Calculated properties

## ZnBeO2 (space group Pna2_1, no. 33)
HSE results
unit cell volume (Z = 4): 144.3 Å³

## ScZrGa (space group P4/nmm)
GGA-PBEsol results
unit cell volume (Z = 2): 119.4 Å³

## MgTiAu2 (space group P6_3/mmc, no. 194)
r²SCAN results
unit cell volume: 143.9 Å³
number of formula units Z: 2
volume per atom: 17.99 Å³

## EuZn2Ga2 (space group P4/nmm)
r²SCAN results
unit cell volume (Z = 2): 191.7 Å³

## Au4Ag4Ge (space group I4/mmm)
GGA-PBEsol results
unit cell volume: 303.8 Å³
number of formula units Z: 2

## NiCu2 (space group Fm-3m)
EAM (force field) results
unit cell volume (12 atoms): 168.6 Å³
volume per atom: 14.05 Å³

## GaAlAs2 (space group P3m1, no. 156)
r²SCAN+rVV10 results
unit cell volume: 271.3 Å³
number of formula units Z: 3

## Na4BaAs2 (space group R-3m)
PET-OMat-S+D3(BJ) (machine-learned potential) results
unit cell volume (hexagonal axes, 21 atoms): 547.9 Å³

## Cd4ZnSe5 (space group I-4m2, no. 119)
r²SCAN+rVV10 results
unit cell volume: 542.2 Å³
number of atoms in the cell: 20

## PtAu (space group P4/mmm, no. 123)
EAM (force field) results
remark: doubtful: it relaxed to a cell whose proportions differ from the given one's by over 8%
unit cell volume: 31.93 Å³
number of formula units Z: 1

## HfTaC2 (space group R-3m, no. 166)
revPBE results
unit cell volume (hexagonal axes): 143.6 Å³
number of formula units Z: 3

## CdNbPt2 (space group P4/mmm, no. 123)
optB88-vdW results
unit cell volume: 68.31 Å³
number of formula units Z: 1